## Zn3BeTe4 [I-42m]
r2SCAN+rVV10 shifted to the HSE06 gap results
onset of direct absorption at 1 per μm: 2.85 eV
calculated onset above band gap: 0.07 eV
onset of direct absorption at 10 per μm: 3.54 eV
direct absorption at 589 nm: 0.00 per μm
efficiency of an ideal solar cell 0.5 μm thick by direct absorption: 6.0 %

## alpha-Bi2O2(SeO3)
r2SCAN+rVV10 shifted to the HSE06 gap results
onset of direct absorption at 1 per μm: 4.29 eV
calculated onset above band gap: 0.23 eV
onset of direct absorption at 10 per μm: 4.78 eV
direct absorption at 589 nm: 0.00 per μm
efficiency of an ideal solar cell 0.5 μm thick by direct absorption: 0.0 %

## orthorhombic Sr2ScAlO5 [Cmc21]
r2SCAN shifted to the HSE06 gap results
onset of direct absorption at 1 per μm: 6.06 eV
calculated onset above band gap: 0.44 eV
onset of direct absorption at 10 per μm: 6.47 eV
direct absorption at 589 nm: 0.00 per μm
efficiency of an ideal solar cell 0.5 μm thick by direct absorption: 0.0 %

## monoclinic YZr3F15 [C2/c]
r2SCAN shifted to the HSE06 gap results
onset of direct absorption at 1 per μm: 8.25 eV
calculated onset above band gap: 0.12 eV
onset of direct absorption at 10 per μm: 8.60 eV
direct absorption at 589 nm: 0.00 per μm
efficiency of an ideal solar cell 0.5 μm thick by direct absorption: 0.0 %

## monoclinic Y2W2O9 [P21/c]
r2SCAN shifted to the HSE06 gap results
onset of direct absorption at 1 per μm: 4.72 eV
calculated onset above band gap: 0.03 eV
onset of direct absorption at 10 per μm: 4.78 eV
direct absorption at 589 nm: 0.00 per μm
efficiency of an ideal solar cell 0.5 μm thick by direct absorption: 0.0 %

## C16H12FNO2S [P-1]
r2SCAN+rVV10 shifted to the HSE06 gap results
onset of direct absorption at 1 per μm: 4.19 eV
calculated onset above band gap: 0.02 eV
onset of direct absorption at 10 per μm: 4.20 eV
direct absorption at 589 nm: 0.00 per μm
efficiency of an ideal solar cell 0.5 μm thick by direct absorption: 0.0 %

## RaPuF6 [R-3m]
r2SCAN shifted to the HSE06 gap results
onset of direct absorption at 1 per μm: 3.98 eV
calculated onset above band gap: 0.01 eV
onset of direct absorption at 10 per μm: 7.48 eV
direct absorption at 589 nm: 0.00 per μm
efficiency of an ideal solar cell 0.5 μm thick by direct absorption: 0.0 %

## GeF4 [I4/mmm]
r2SCAN+rVV10 shifted to the HSE06 gap results
onset of direct absorption at 1 per μm: 6.70 eV
calculated onset above band gap: 0.26 eV
onset of direct absorption at 10 per μm: 7.82 eV
direct absorption at 589 nm: 0.00 per μm
efficiency of an ideal solar cell 0.5 μm thick by direct absorption: 0.0 %

## triclinic Fr2Li2GeO4 [P-1]
r2SCAN shifted to the HSE06 gap results
onset of direct absorption at 1 per μm: 5.04 eV
calculated onset above band gap: 0.45 eV
onset of direct absorption at 10 per μm: 6.31 eV
direct absorption at 589 nm: 0.00 per μm
efficiency of an ideal solar cell 0.5 μm thick by direct absorption: 0.0 %

## Ra2RuF8 [C2/m]
r2SCAN shifted to the HSE06 gap results
onset of direct absorption at 1 per μm: 4.16 eV
calculated onset above band gap: 1.34 eV
onset of direct absorption at 10 per μm: 6.51 eV
direct absorption at 589 nm: 0.00 per μm
efficiency of an ideal solar cell 0.5 μm thick by direct absorption: 0.2 %

## zircon-type ScVO4 [I41/amd]
r2SCAN shifted to the HSE06 gap results
onset of direct absorption at 1 per μm: 4.66 eV
calculated onset above band gap: 0.50 eV
onset of direct absorption at 10 per μm: 5.03 eV
direct absorption at 589 nm: 0.00 per μm
efficiency of an ideal solar cell 0.5 μm thick by direct absorption: 0.0 %

## AgZrF6 [P-1]
r2SCAN shifted to the HSE06 gap results
onset of direct absorption at 1 per μm: 2.99 eV
calculated onset above band gap: 0.04 eV
onset of direct absorption at 10 per μm: 3.45 eV
direct absorption at 589 nm: 0.00 per μm
efficiency of an ideal solar cell 0.5 μm thick by direct absorption: 2.8 %

## RbCdAsF6 [P312]
r2SCAN shifted to the HSE06 gap results
onset of direct absorption at 1 per μm: 5.67 eV
calculated onset above band gap: 0.05 eV
onset of direct absorption at 10 per μm: 5.67 eV
direct absorption at 589 nm: 0.00 per μm
efficiency of an ideal solar cell 0.5 μm thick by direct absorption: 0.0 %

## orthorhombic Cs2BiWO4(PO4) [Ibca]
r2SCAN shifted to the HSE06 gap + SOC results
onset of direct absorption at 1 per μm: 4.82 eV
calculated onset above band gap: 0.11 eV
onset of direct absorption at 10 per μm: 4.88 eV
direct absorption at 589 nm: 0.00 per μm
efficiency of an ideal solar cell 0.5 μm thick by direct absorption: 0.0 %

## rhombohedral PbIn2Br6 [R3]
r2SCAN+rVV10 shifted to the HSE06 gap results
onset of direct absorption at 1 per μm: 3.24 eV
calculated onset above band gap: 0.54 eV
onset of direct absorption at 10 per μm: 4.24 eV
direct absorption at 589 nm: 0.00 per μm
efficiency of an ideal solar cell 0.5 μm thick by direct absorption: 1.8 %

## monoclinic (NH4)4P2O7 [C2/c]
r2SCAN+rVV10 shifted to the HSE06 gap results
onset of direct absorption at 1 per μm: 7.68 eV
calculated onset above band gap: 1.13 eV
onset of direct absorption at 10 per μm: 8.43 eV
direct absorption at 589 nm: 0.00 per μm
efficiency of an ideal solar cell 0.5 μm thick by direct absorption: 0.0 %